Simulation summary

Al3ZnZr2 (space group P63/mmc)
functional: r²SCAN
DOS spin polarization at EF: 10 %

GeMnRh (space group Ima2)
functional: r²SCAN
DOS spin polarization at EF: -36 %